DFT results

Within DFT-r2SCAN, Hf4CuGe4 in C2/m, no. 12 is found to have a shear modulus μ of 78.4 GPa, an elastic modulus of 199 GPa, a Poisson's ratio (μ) of 0.27, a crystal density of 11.3 g/cm3, a bulk modulus of elasticity of 144 GPa and a universal anisotropy index A^U of 0.44.
MnRuGa in I-4m2, no. 119 was studied in DFT-r2SCAN, where its shear modulus μ equals 28 GPa and its elastic modulus equals 79 GPa.
Within DFT-r2SCAN, Ba7In4 in P-6m2, no. 187 is found to have a shear modulus μ of 6.0 GPa, an elastic modulus of 16.1 GPa, a Poisson's ratio (μ) of 0.36, a crystal density of 4.72 g/cm3, a bulk modulus of elasticity of 18.7 GPa and a universal anisotropy index A^U of 4.7.
Within DFT-r2SCAN, LaTeF in P-6m2, no. 187 is found to have a shear modulus μ of 38.8 GPa, an elastic modulus of 99.0 GPa, a Poisson's ratio (μ) of 0.28, a crystal density of 6.48 g/cm3, a bulk modulus of elasticity of 73.0 GPa and a universal anisotropy index A^U of 0.12.
Within DFT-r2SCAN, Y2IrPd3Ge4 in P4mm is found to have a shear modulus μ of 35.2 GPa, an elastic modulus of 97.3 GPa, a Poisson's ratio (μ) of 0.38, a crystal density of 8.94 g/cm3, a bulk modulus of elasticity of 136 GPa and a universal anisotropy index A^U of 0.52.
Within DFT-r2SCAN, gamma-Ca2GeO4 is found to have a shear modulus μ of 48 GPa and an elastic modulus of 123 GPa.
Within DFT-r2SCAN, Mn2Ni9Zn in P4/mmm, no. 123 is found to have a shear modulus μ of 91.6 GPa, an elastic modulus of 237 GPa, a Poisson's ratio (μ) of 0.29, a crystal density of 8.77 g/cm3, a bulk modulus of elasticity of 190 GPa and a universal anisotropy index A^U of 1.4.
Within DFT-r2SCAN, Ti6SiN4 in Cmcm, no. 63 is found to have a shear modulus μ of 133 GPa and an elastic modulus of 332 GPa.
Li4Ca3Si2N6 in C2/m, no. 12 was studied in DFT-r2SCAN, where its shear modulus μ equals 84 GPa and its elastic modulus equals 197 GPa.
CuGa4AlTe8 in P-42m, no. 111 was studied in r2SCAN+rVV10, where its shear modulus μ equals 22.9 GPa, its elastic modulus equals 57.4 GPa, its Poisson's ratio (μ) equals 0.25, its crystal density equals 5.54 g/cm3, its bulk modulus of elasticity equals 39.0 GPa and its universal anisotropy index A^U equals 0.76.
Within DFT-r2SCAN, CuAuIn in Imma, no. 74 is found to have a shear modulus μ of 29.6 GPa, an elastic modulus of 81.4 GPa, a Poisson's ratio (μ) of 0.37, a crystal density of 12 g/cm3, a bulk modulus of elasticity of 106 GPa and a universal anisotropy index A^U of 0.86.
Within DFT-r2SCAN, HfTaSi2As2 in P4mm, no. 99 is found to have a shear modulus μ of 97.2 GPa, an elastic modulus of 240 GPa, a Poisson's ratio (μ) of 0.23, a crystal density of 9.30 g/cm3, a bulk modulus of elasticity of 150 GPa and a universal anisotropy index A^U of 0.29.
GeIrTe in P21/c, no. 14 was studied in DFT-r2SCAN, where its shear modulus μ equals 88.3 GPa, its elastic modulus equals 217 GPa, its Poisson's ratio (μ) equals 0.23, its crystal density equals 10.7 g/cm3, its bulk modulus of elasticity equals 133 GPa and its universal anisotropy index A^U equals 0.38.
Within DFT-r2SCAN, Hf6GeSb2 in P-62m, no. 189 is found to have a shear modulus μ of 65.2 GPa, an elastic modulus of 168 GPa, a Poisson's ratio (μ) of 0.29, a crystal density of 12.2 g/cm3, a bulk modulus of elasticity of 132 GPa and a universal anisotropy index A^U of 0.04.
Within DFT-r2SCAN, Gd3CdAlS7 in P63, no. 173 is found to have a shear modulus μ of 33.5 GPa, an elastic modulus of 84.5 GPa, a Poisson's ratio (μ) of 0.26, a crystal density of 5.32 g/cm3, a bulk modulus of elasticity of 59.2 GPa and a universal anisotropy index A^U of 0.12.
C10H16O10Zn in P-1 was studied in r2SCAN+rVV10, where its shear modulus μ equals 10.6 GPa, its elastic modulus equals 27.9 GPa, its Poisson's ratio (μ) equals 0.31, its crystal density equals 1.93 g/cm3, its bulk modulus of elasticity equals 18.3 GPa and its universal anisotropy index A^U equals 5.2.
Ti3Sn7O20 in Cmmm was studied in DFT-r2SCAN, where its shear modulus μ equals 103 GPa and its elastic modulus equals 267 GPa.
CrB-type SrSi was studied in DFT-r2SCAN, where its shear modulus μ equals 33.6 GPa, its elastic modulus equals 81.4 GPa, its Poisson's ratio (μ) equals 0.21, its crystal density equals 3.47 g/cm3, its bulk modulus of elasticity equals 46.6 GPa and its universal anisotropy index A^U equals 0.26. As measured, it has a density of 3.39 g/cm³ (CrB type (CaSi isotype), single crystal).
Rh5Ga4Sn in P4/mmm, no. 123 was studied in DFT-r2SCAN, where its shear modulus μ equals 59.3 GPa, its elastic modulus equals 162 GPa, its Poisson's ratio (μ) equals 0.36, its crystal density equals 10.6 g/cm3, its bulk modulus of elasticity equals 197 GPa and its universal anisotropy index A^U equals 0.53.
TiMnP in Pnma, no. 62 was studied in DFT-r2SCAN, where its shear modulus μ equals 123 GPa, its elastic modulus equals 295 GPa, its Poisson's ratio (μ) equals 0.20, its crystal density equals 5.73 g/cm3, its bulk modulus of elasticity equals 165 GPa and its universal anisotropy index A^U equals 0.23.
Within DFT-r2SCAN, Zn2Sn in Cmcm, no. 63 is found to have a shear modulus μ of 22.6 GPa, an elastic modulus of 61.0 GPa, a Poisson's ratio (μ) of 0.35, a crystal density of 7.39 g/cm3, a bulk modulus of elasticity of 66.7 GPa and a universal anisotropy index A^U of 1.8.
Within DFT-r2SCAN, YPd2Al in P63/mmc is found to have a shear modulus μ of 39 GPa and an elastic modulus of 105 GPa.
Within DFT-r2SCAN, YMoSi in Pnma, no. 62 is found to have a shear modulus μ of 74.9 GPa, an elastic modulus of 187 GPa, a Poisson's ratio (μ) of 0.25, a crystal density of 6.15 g/cm3, a bulk modulus of elasticity of 122 GPa and a universal anisotropy index A^U of 0.61.
AgCu2F4 in C2/c, no. 15 was studied in DFT-r2SCAN, where its shear modulus μ equals 10.7 GPa, its elastic modulus equals 30.3 GPa, its Poisson's ratio (μ) equals 0.42, its crystal density equals 5.91 g/cm3 and its bulk modulus of elasticity equals 48.7 GPa.
MgHgF4 in P21/c, no. 14 was studied in r2SCAN+rVV10, where its shear modulus μ equals 33 GPa and its elastic modulus equals 88 GPa.
Within DFT-r2SCAN, CsSc4Ir12Zn2Ge2 in I4/mmm, no. 139 is found to have a shear modulus μ of 61 GPa and an elastic modulus of 152 GPa.
Within DFT-r2SCAN, BaNiAl9 in P63/mmc, no. 194 is found to have a shear modulus μ of 46.1 GPa, an elastic modulus of 115 GPa, a Poisson's ratio (μ) of 0.24, a crystal density of 3.59 g/cm3, a bulk modulus of elasticity of 72.7 GPa and a universal anisotropy index A^U of 0.31.
Within DFT-r2SCAN, Mg3Ag2Ga4Al2 in P-3m1, no. 164 is found to have a shear modulus μ of 30.0 GPa, an elastic modulus of 78.6 GPa, a Poisson's ratio (μ) of 0.31, a crystal density of 5.00 g/cm3, a bulk modulus of elasticity of 68.3 GPa and a universal anisotropy index A^U of 0.49.
Within DFT (LDA), YCo(CN)6 in P63/mmc, no. 194 is found to have a shear modulus μ of 16 GPa and an elastic modulus of 45 GPa.
Within DFT-r2SCAN, Zr6Pd16Zn7 in Fm-3m, no. 225 is found to have a shear modulus μ of 44 GPa and an elastic modulus of 120 GPa.
Within DFT-r2SCAN, CrCo3As4 in Pm is found to have a shear modulus μ of 71.8 GPa, an elastic modulus of 179 GPa, a Poisson's ratio (μ) of 0.24, a crystal density of 7.76 g/cm3, a bulk modulus of elasticity of 113 GPa and a universal anisotropy index A^U of 0.57.
Within DFT-r2SCAN, BaAg2Al5 in Immm, no. 71 is found to have a shear modulus μ of 44.5 GPa, an elastic modulus of 110 GPa, a Poisson's ratio (μ) of 0.24, a crystal density of 4.89 g/cm3, a bulk modulus of elasticity of 71.0 GPa and a universal anisotropy index A^U of 0.13.